Simulation summary

crystal & symmetry & case & theory & remark & result \\
\hline
Li$_2$O$_2$ (lithium peroxide) & No. 187 & n-type carriers & r2SCAN+SOC & - & highest power factor over relaxation time (300 K) 14 ×10¹⁰ W/(m K² s); highest power factor over relaxation time (600 K) 52 ×10¹⁰ W/(m K² s); highest power factor over relaxation time (900 K) 100 ×10¹⁰ W/(m K² s) \\
orthorhombic calcium stannate & - & p-type carriers & r2SCAN+SOC & - & highest power factor over relaxation time (300 K) 14 ×10¹⁰ W/(m K² s); highest power factor over relaxation time (600 K) 22 ×10¹⁰ W/(m K² s); highest power factor over relaxation time (900 K) 23 ×10¹⁰ W/(m K² s) \\
YO(OH) (yttrium oxyhydroxide) & No. 11 & n-type carriers & HSE06+SOC & - & highest power factor over relaxation time (with a coefficient of at least 100 microvolt per K, 300 K) 2.9 ×10¹⁰ W/(m K² s); highest power factor over relaxation time (with a coefficient of at least 100 microvolt per K, 600 K) 7.9 ×10¹⁰ W/(m K² s) \\
AlGa$_7$P$_8$ & No. 216 & p-type carriers & HSE06+SOC & - & highest power factor over relaxation time (300 K) 15 ×10¹⁰ W/(m K² s); highest power factor over relaxation time (600 K) 44 ×10¹⁰ W/(m K² s); highest power factor over relaxation time (900 K) 77 ×10¹⁰ W/(m K² s) \\
Rb2GeSi3O9 & P63/m & electrons & HSE06+SOC & - & highest power factor over relaxation time (300 K) 2.8 ×10¹⁰ W/(m K² s); highest power factor over relaxation time (600 K) 7.5 ×10¹⁰ W/(m K² s); highest power factor over relaxation time (900 K) 14 ×10¹⁰ W/(m K² s) \\
RhSnS & P21/c & electrons & r2SCAN+SOC & The undoped crystal's own electrons and holes change the coefficient by 10 μV/K or more up to 10¹⁹ per cm³ at 300 K, up to 10²⁰ at 600 K and up to 10²¹ at 900 K, and the second set's often at heavier doping and lower temperature too. Those values, of which some even have their sign reversed, hang on the gap, and on giving electrons and holes the same relaxation time. r2SCAN usually makes a gap too narrow. HSE06 gives these bands a gap of 0.53 eV & highest power factor over relaxation time (300 K) 14 ×10¹⁰ W/(m K² s); highest power factor over relaxation time (600 K) 37 ×10¹⁰ W/(m K² s); highest power factor over relaxation time (900 K) 48 ×10¹⁰ W/(m K² s) \\
spinel silicon nitride & - & p-type carriers & HSE06+SOC & - & highest power factor over relaxation time (300 K) 64 ×10¹⁰ W/(m K² s); highest power factor over relaxation time (600 K) 120 ×10¹⁰ W/(m K² s); highest power factor over relaxation time (900 K) 160 ×10¹⁰ W/(m K² s) \\
Ga$_2$Sr$_3$P$_4$ & No. 15 & n-type carriers & r2SCAN+SOC & - & highest power factor over relaxation time (with a coefficient of at least 100 microvolt per K, 300 K) 16 ×10¹⁰ W/(m K² s) \\
Wadsley–Roth VNb$_9$O$_{25}$ & - & p-type carriers & HSE06+SOC & The holes are so heavy that they may hop rather than move in bands, which the calculation assumes & highest power factor over relaxation time (900 K) 11 ×10¹⁰ W/(m K² s) \\
Al$_2$O$_3$ (aluminum oxide) & No. 12 & n-type carriers & HSE06+SOC & - & highest power factor over relaxation time (300 K) 2.7 ×10¹⁰ W/(m K² s); highest power factor over relaxation time (600 K) 7.6 ×10¹⁰ W/(m K² s); highest power factor over relaxation time (900 K) 14 ×10¹⁰ W/(m K² s) \\
Bi$_2$Ca$_2$O$_5$ & No. 14 & n-type carriers & r2SCAN+SOC & - & highest power factor over relaxation time (300 K) 10 ×10¹⁰ W/(m K² s); highest power factor over relaxation time (600 K) 19 ×10¹⁰ W/(m K² s); highest power factor over relaxation time (900 K) 24 ×10¹⁰ W/(m K² s) \\
Pd$_3$Sr$_2$O$_8$ & No. 166 & p-type carriers & r2SCAN+SOC & The undoped crystal's own electrons and holes change the coefficient by 10 μV/K or more up to 10¹⁸ per cm³ at 600 K and up to 10¹⁹ at 900 K, and the second set's often at heavier doping and lower temperature too. Those values, of which some even have their sign reversed, hang on the gap, and on giving electrons and holes the same relaxation time. r2SCAN usually makes a gap too narrow. HSE06 gives these bands a gap of 2.35 eV & highest power factor over relaxation time (300 K) 7.1 ×10¹⁰ W/(m K² s); highest power factor over relaxation time (600 K) 13 ×10¹⁰ W/(m K² s); highest power factor over relaxation time (900 K) 16 ×10¹⁰ W/(m K² s) \\
double perovskite barium indium tantalate & - & n-type carriers & r2SCAN+SOC & - & highest power factor over relaxation time (300 K) 27 ×10¹⁰ W/(m K² s); highest power factor over relaxation time (600 K) 35 ×10¹⁰ W/(m K² s); highest power factor over relaxation time (900 K) 37 ×10¹⁰ W/(m K² s) \\
Al$_2$Se$_3$ (aluminum selenide) & No. 9 & n-type carriers & HSE06+SOC & - & highest power factor over relaxation time (300 K) 15 ×10¹⁰ W/(m K² s); highest power factor over relaxation time (600 K) 38 ×10¹⁰ W/(m K² s); highest power factor over relaxation time (900 K) 58 ×10¹⁰ W/(m K² s) \\
AsTeSe & No. 12 & p-type carriers & r2SCAN+SOC & The undoped crystal's own electrons and holes change the coefficient by 10 μV/K or more up to 10¹⁹ per cm³ at 600 K and up to 10¹⁹ at 900 K, and the second set's often at heavier doping and lower temperature too. Those values hang on the gap, and on giving electrons and holes the same relaxation time. r2SCAN usually makes a gap too narrow. HSE06 gives these bands a gap of 0.43 eV & highest power factor over relaxation time (300 K) 18 ×10¹⁰ W/(m K² s); highest power factor over relaxation time (600 K) 45 ×10¹⁰ W/(m K² s); highest power factor over relaxation time (900 K) 68 ×10¹⁰ W/(m K² s) \\
CaWON2 & P1 & electrons & HSE06+SOC & - & highest power factor over relaxation time (300 K) 9.3 ×10¹⁰ W/(m K² s); highest power factor over relaxation time (600 K) 22 ×10¹⁰ W/(m K² s); highest power factor over relaxation time (900 K) 32 ×10¹⁰ W/(m K² s) \\
TaGaCaO$_5$ & No. 15 & n-type carriers & r2SCAN+SOC & - & highest power factor over relaxation time (with a coefficient of at least 100 microvolt per K, 300 K) 4.4 ×10¹⁰ W/(m K² s) \\
AgInS2 & Pna21 & holes & HSE06+SOC & - & highest power factor over relaxation time (with a coefficient of at least 100 microvolt per K, 300 K) 11 ×10¹⁰ W/(m K² s) \\
monoclinic zirconium dioxide & - & n-type carriers & r2SCAN+SOC & - & highest power factor over relaxation time (300 K) 9.5 ×10¹⁰ W/(m K² s); highest power factor over relaxation time (600 K) 24 ×10¹⁰ W/(m K² s); highest power factor over relaxation time (900 K) 39 ×10¹⁰ W/(m K² s) \\
beta-TeO2 & Pbca & holes & r2SCAN+SOC & - & highest power factor over relaxation time (300 K) 4.7 ×10¹⁰ W/(m K² s); highest power factor over relaxation time (600 K) 13 ×10¹⁰ W/(m K² s); highest power factor over relaxation time (900 K) 20 ×10¹⁰ W/(m K² s) \\
Sr$_2$BaO$_3$ & No. 71 & n-type carriers & r2SCAN+SOC & - & highest power factor over relaxation time (300 K) 10 ×10¹⁰ W/(m K² s); highest power factor over relaxation time (600 K) 29 ×10¹⁰ W/(m K² s); highest power factor over relaxation time (900 K) 50 ×10¹⁰ W/(m K² s) \\
half-Heusler BiNiLu & No. 216 & p-type carriers & r2SCAN+SOC & The undoped crystal's own electrons and holes change the coefficient by 10 μV/K or more up to 10¹⁹ per cm³ at 300 K, up to 10²⁰ at 600 K and up to 10²⁰ at 900 K, and the second set's often at heavier doping and lower temperature too. Those values, of which some even have their sign reversed, hang on the gap, and on giving electrons and holes the same relaxation time. HSE06 gives these bands a gap of 0.09 eV & highest power factor over relaxation time (300 K) 5.7 ×10¹⁰ W/(m K² s); highest power factor over relaxation time (600 K) 16 ×10¹⁰ W/(m K² s); highest power factor over relaxation time (900 K) 27 ×10¹⁰ W/(m K² s) \\
Rb$_2$SiF$_6$ (rubidium fluorosilicate) & No. 225 & p-type carriers & r2SCAN+SOC & The holes are so heavy that they may hop rather than move in bands, which the calculation assumes & highest power factor over relaxation time (300 K) 8.5 ×10¹⁰ W/(m K² s); highest power factor over relaxation time (600 K) 5.6 ×10¹⁰ W/(m K² s); highest power factor over relaxation time (900 K) 4.0 ×10¹⁰ W/(m K² s) \\
AgIn2SbTe2 & I-4m2 & holes & HSE06+SOC & - & highest power factor over relaxation time (300 K) 4.7 ×10¹⁰ W/(m K² s); highest power factor over relaxation time (600 K) 14 ×10¹⁰ W/(m K² s); highest power factor over relaxation time (900 K) 26 ×10¹⁰ W/(m K² s) \\
HgCu$_2$SiSe$_2$S$_2$ & No. 5 & n-type carriers & r2SCAN+SOC & The undoped crystal's own electrons and holes change the coefficient by 10 μV/K or more up to 10¹⁸ per cm³ at 600 K and up to 10¹⁹ at 900 K, and the second set's often at heavier doping and lower temperature too. Those values hang on the gap, and on giving electrons and holes the same relaxation time. r2SCAN usually makes a gap too narrow. HSE06 gives these bands a gap of 1.19 eV & highest power factor over relaxation time (300 K) 5.3 ×10¹⁰ W/(m K² s); highest power factor over relaxation time (600 K) 17 ×10¹⁰ W/(m K² s); highest power factor over relaxation time (900 K) 30 ×10¹⁰ W/(m K² s) \\
HfGeO$_4$ (hafnium germanate) & No. 141 & n-type carriers & r2SCAN+SOC & - & highest power factor over relaxation time (300 K) 2.9 ×10¹⁰ W/(m K² s); highest power factor over relaxation time (600 K) 7.8 ×10¹⁰ W/(m K² s); highest power factor over relaxation time (900 K) 14 ×10¹⁰ W/(m K² s) \\
Sn$_7$Ti$_3$O$_{20}$ & No. 65 & n-type carriers & r2SCAN+SOC & - & highest power factor over relaxation time (300 K) 4.7 ×10¹⁰ W/(m K² s); highest power factor over relaxation time (600 K) 10 ×10¹⁰ W/(m K² s); highest power factor over relaxation time (900 K) 13 ×10¹⁰ W/(m K² s) \\
Ga2GeS & I-42d & electrons & r2SCAN+SOC & - & highest power factor over relaxation time (with a coefficient of at least 100 microvolt per K, 300 K) 1.2 ×10¹⁰ W/(m K² s); highest power factor over relaxation time (with a coefficient of at least 100 microvolt per K, 600 K) 37 ×10¹⁰ W/(m K² s) \\
Zr3O3N2 & Cm & holes & r2SCAN+SOC & - & highest power factor over relaxation time (300 K) 22 ×10¹⁰ W/(m K² s); highest power factor over relaxation time (600 K) 28 ×10¹⁰ W/(m K² s); highest power factor over relaxation time (900 K) 28 ×10¹⁰ W/(m K² s) \\
AlGaMgTe$_3$Se & No. 1 & n-type carriers & r2SCAN+SOC & - & highest power factor over relaxation time (300 K) 4.5 ×10¹⁰ W/(m K² s); highest power factor over relaxation time (600 K) 15 ×10¹⁰ W/(m K² s); highest power factor over relaxation time (900 K) 26 ×10¹⁰ W/(m K² s) \\
AlGeSe & R-3m & holes & r2SCAN+SOC & The undoped crystal's own electrons and holes change the coefficient by 10 μV/K or more up to 10¹⁸ per cm³ at 900 K, and the second set's often at heavier doping and lower temperature too. Those values hang on the gap, and on giving electrons and holes the same relaxation time. r2SCAN usually makes a gap too narrow. HSE06 gives these bands a gap of 1.27 eV & highest power factor over relaxation time (with a coefficient of at least 100 microvolt per K, 300 K) 3.8 ×10¹⁰ W/(m K² s); highest power factor over relaxation time (with a coefficient of at least 100 microvolt per K, 600 K) 12 ×10¹⁰ W/(m K² s) \\
La$_2$CaS$_2$F$_4$ & No. 139 & n-type carriers & HSE06+SOC & - & highest power factor over relaxation time (300 K) 4.4 ×10¹⁰ W/(m K² s); highest power factor over relaxation time (600 K) 11 ×10¹⁰ W/(m K² s); highest power factor over relaxation time (900 K) 17 ×10¹⁰ W/(m K² s) \\